{"formula": "orthorhombic O5 Sc2 Tc1", "sg": "Cmcm", "xc": "r2SCAN", "unit cell volume [Å³]": 412.8, "number of formula units Z": 4}
{"formula": "monoclinic Mg1 P1 Zn1", "sg": "C2/m", "xc": "r2SCAN0", "volume of the unit cell (12 atoms) [Å³]": 221.2, "volume per atom [Å³]": 18.43}
{"formula": "monoclinic lithium triborate", "sg": "P2₁", "xc": "PBE", "cell volume [Å³]": 134.6, "number of atoms in the cell": 18}
{"formula": "paraelectric antimony sulfoiodide", "sg": "Pnma", "xc": "PBE", "unit cell volume (12 atoms) [Å³]": 412.1}
{"formula": "HfTe", "sg": "P-6m2", "xc": "PET-OMat-S (machine-learned potential)", "volume of the conventional unit cell [Å³]": 47.25, "number of atoms in the cell": 2}
{"formula": "cubic Ba1 Bi1 Hg1 Na1", "sg": "F4̄3m", "xc": "AM05", "cell volume V [Å³]": 525.6, "number of atoms in the cell": 16}
{"formula": "monoclinic Br3 Ga2 I1", "sg": "Cm", "xc": "PET-OMat-S+D3(BJ) (machine-learned potential)", "unit cell volume [Å³]": 423.4, "number of atoms in the cell": 12, "volume per atom [Å³]": 35.28}
{"formula": "tetragonal Ni1 Zr4", "sg": "I4/m", "xc": "BEEF-vdW", "unit cell volume [Å³]": 205.4, "number of atoms in the cell": 10}
{"formula": "orthorhombic S6 Sn1 Sr1 Zr2", "sg": "Pmc2₁", "xc": "r2SCAN", "volume of the conventional unit cell (Z = 2) [Å³]": 465.4}
{"formula": "monoclinic mercury tungstate", "sg": "C2/c", "xc": "HSE06", "volume of the unit cell (Z = 4) [Å³]": 336.2, "volume per atom [Å³]": 14.01}
{"formula": "MgSiN2", "sg": "P3m1", "xc": "PBE", "cell volume (4 atoms) [Å³]": 44.34}
{"formula": "monoclinic zinc iodate", "sg": "P2₁", "xc": "r2SCAN", "cell volume V (18 atoms) [Å³]": 267.7}
{"formula": "tetragonal Fe2 P2 Zr1", "sg": "I4/mmm", "xc": "r2SCAN", "cell volume (Z = 2) [Å³]": 126.0}
{"formula": "cubic Ag1 Cs2 F6 Rb1", "sg": "Fm3̄m", "xc": "MS-B86bl", "unit cell volume [Å³]": 914.5, "number of atoms in the cell": 40}
{"formula": "tetragonal K1 Mg4 Sb3", "sg": "P4/mmm", "xc": "r2SCAN+SOC", "volume of the conventional unit cell (Z = 1) [Å³]": 245.1}
{"formula": "orthorhombic Mo4 Nb1 V1", "sg": "Cmmm", "xc": "HISS", "cell volume (12 atoms) [Å³]": 182.8, "volume per atom [Å³]": 15.23}